Computed values

r2SCAN+rVV10 gives F6HfHg3O2 (R-3m) a B/G of 3.05, a longitudinal speed of sound of 3.46 km s⁻¹, a shear sound velocity of 1.65 km s⁻¹, a mean sound speed of 1.86 km s⁻¹, a Debye temperature T_D of 226 K and a minimum lattice thermal conductivity of 0.63 W/m-K.
DFT-r2SCAN predicts that Al2Cr3Fe (P4mm) (remark: metallic, and in good metals electrons carry most of the heat) has a B/G of 1.22, a longitudinal speed of sound of 6.76 km s⁻¹, a shear sound velocity of 4.23 km s⁻¹, a mean sound speed of 4.66 km s⁻¹, a Debye temperature T_D of 588 K and a minimum lattice thermal conductivity of 1.5 W/m-K.